Calculated properties

r²SCAN+rVV10 predicts that Pd₃Te₂ (010) on a NaTmS₂ (101̄4) substrate (remark: this method failed a lab check: work of separation) has a work per unit area to separate the interface into two free surfaces of 1.13 J/m². r²SCAN+rVV10 gives hexagonal Co (0001) on a RuP₂ (010) substrate (remark: this method failed a lab check: work of separation) a work per unit area to separate the interface into two free surfaces of 3.12 J/m². r²SCAN+rVV10 predicts that ZrGe₂ (021) on a HfN (100) substrate has a work per unit area to separate the interface into two free surfaces of 1.87 J/m², a shortest interatomic distance across the interface of 2.52 Å and a ΔΦ (ZrGe₂ relative to HfN) of 2.64 eV. r²SCAN+rVV10 predicts that ZnO (112̄0) on a CaF₂ (110) substrate, fit 3 has a work per unit area to separate the interface into two free surfaces of 0.693 J/m², a shortest interatomic distance across the interface of 1.98 Å and an interface dipole of 1.11 eV. r²SCAN+rVV10 predicts that PaIr₃ (100) on a ScSb (100) substrate has a work per unit area to separate the interface into two free surfaces of 4.31 J/m², a shortest interatomic distance across the interface of 2.75 Å and a ΔΦ (PaIr₃ relative to ScSb) of 0.86 eV. r²SCAN+rVV10 predicts that CuPd (110) on top of Y₂SiO₅ (1̄11) (remark: this method failed a lab check: a work of adhesion's change between two substrates) has a reversible work per unit area to separate the interface into two free surfaces of 1.17 J/m², a W_adh (upper limit 2 × metal surface energy) of 1.17 J/m² and a wetting angle θ of 113 degrees. r²SCAN+rVV10 gives Pnma Sr3SiO(100) on P-4m2 AlGaAs2(100) [zincblende (110)] a work per unit area to separate the interface into two free surfaces of 0.848 J/m², a shortest interatomic distance across the interface of 2.51 Å and an interface dipole of -2.09 eV. r²SCAN+rVV10 gives YNiSb (110) on a CoF₂ (100) substrate a work per unit area to separate the interface into two free surfaces of 1.69 J/m², a shortest interatomic distance across the interface of 2.16 Å and an interface dipole of -1.26 eV.